First-principles data

According to r2SCAN, K2TeBr4 (I4/mmm) (remark: doubtful) has a hole eff. mass (directional harmonic avg.) of 4.459 m_e.
At the optB88-vdW level, orthorhombic aluminum tungstate shows a V/N of 15.6 A^3/atom.
According to r2SCAN, behierite (tantalum borate) (temperature: 600 K) has a phonon frequency below which 50% of the heat is carried of 96 cm⁻¹ and a phonon frequency below which 90% of the heat is carried of 279 cm⁻¹.
According to r2SCAN, SrLaIrO₆ (strontium lanthanum iridium oxide) (P3̄1c, trigonal) has a ⟨μ_spin(Ir)⟩ including induced moments of 1.98 μB.
At the HSE06 level, Ga₃AlN₄ (gallium aluminum nitride) (Pmn2₁, orthorhombic) shows a magnetization M of 0.00 μB/atom.
According to r2SCAN, Dy₄Rh₇Ge₆ (dysprosium rhodium germanide) (Im3̄m, cubic) has an Im ε_inter at ħω = 0.5 eV of 63, an Im ε_inter at ħω = 0.75 eV of 25, an Im ε_inter at ħω = 1 eV of 15, an Im ε_inter at ħω = 1.25 eV of 15, an Im ε_inter at ħω = 1.5 eV of 22 and an Im ε_inter at ħω = 2 eV of 29.
According to PET-OMAD-S (machine-learned potential), the Y-Ni-Ag compound Y₃Ni₂Ag₃ (P6̄2m, hexagonal) (under biaxial strain of +1% in the (0001) plane) has a V/N of 19.7 A^3/atom.
At the r2SCAN level, the La-Cu-Ga compound La₂Cu₃Ga₅ (Ibam, orthorhombic) shows a formation energy per atom of -0.56 eV atom⁻¹.
According to r²SCAN with HSE06 band edges, Ge vacancy in RhGeTe (Pbca) (in the growth that favours it most) has an E_form at the VBM (q = 0) of 2.40 eV, an E_form at the VBM (q = -1) of 3.12 eV, an E_form at the VBM (q = -2) of 3.97 eV and an E_form at the VBM (q = -3) of 5.04 eV.
At the PBEsol+DMFT level, TiZnCu₂S₂Se₂ (C2, monoclinic) shows a calculated band gap of 0.53 eV.
At the r²SCAN with HSE06 band edges level, Li at an interstitial site (Liᵢ) in rhodium trifluoride (R3̄c, rhombohedral) (remark: further charges may be stable) shows a zero-phonon transition energy for hole capture by the q = 0 defect of 2.36 eV, a dFC (hole capture, initial charge state 0) of 0.31 eV, a mean energy of the phonons coupled to hole capture by a centre of charge 0 of 49 meV, a lower bound on the HR factor for hole capture at charge 0 of 6.3, a classical NMP hole-capture barrier (initial charge state 0) of 3.43 eV and a PL band maximum ħω_max for radiative capture of a VBM hole in charge state 0 of 2.06 eV.
At the r²SCAN+U+rVV10 level, Fr₂VI₆ (francium vanadium iodide) (R3̄m, rhombohedral) shows a V local moment of 1.98 μB and an I local moment of -0.09 μB.
According to r²SCAN+U and HSE06, LiV₂O₅ (lithium vanadium oxide) (Pmn2₁, orthorhombic) (remark: signs depend on the cell's orientation) has a piezoelectric stress constant (e15) of -0.56 C m⁻², a piezoelectric stress constant (e24) of -0.13 C m⁻², a piezoelectric stress constant (e31) of -0.26 C m⁻², a piezoelectric stress constant (e32) of -0.29 C m⁻² and a piezoelectric stress constant (e33) of -0.94 C m⁻².
According to r2SCAN, the Mn-Rh-Ir-Pt compound MnRhIrPt (Pmmm, orthorhombic) has a formation energy per atom of -0.32 eV atom⁻¹.
According to r2SCAN, TiNbNi (Ima2) has an unscreened plasma energy of the conduction electrons of 3.13 eV, a minimum principal-axis bare plasma energy ħω_p,min of 3.07 eV, a lowest plasmon frequency of 10.11 eV, a −ε′/ε″ (633 nm) of 0.40, a total solar absorptance of an opaque surface of 34 % and a visible light transmittance of a 10 nm film of 20 %.
At the r²SCAN+rVV10 shifted to the HSE06 gap level, LiBi₂Cl₇ (lithium bismuth chloride) (P1̄, triclinic) shows a photon energy at which the direct absorption coefficient reaches 1 μm⁻¹ of 4.47 eV, a calculated blueshift of the absorption onset from the bandgap of 0.34 eV, a photon energy at which the direct absorption coefficient reaches 10 μm⁻¹ of 4.60 eV, a direct absorption coefficient at 589 nm of 0.00 per μm and an ideal solar cell efficiency for a 0.5 μm thick absorber with direct absorption only of 0.0 %.